ordered Mg0.5Zn0.5Se (space group No. 122) by HSE06 → volume per atom 24.7 Å³/atom
PNO (space group No. 145) by r²SCAN → lowest optical phonon frequency at Γ (imaginary shown as negative) 166.8 cm⁻¹, relative permittivity ε_r (electronic contribution, averaged over directions) 3.267, n_∞ (orientational average) 1.807, Δn (n_e − n_o) 0.030
Hf6PtAl2 (space group No. 189), at p = 4 GPa by OFR2 → calculated band-gap energy 0.00 eV
Ca2CrO4(IO3)2·H2O (space group P21/c) by r²SCAN → shortest H–O bond length 0.97 Å, shortest Cr–O bond length 1.62 Å, shortest I–O bond length 1.80 Å, shortest Ca–O bond length 2.31 Å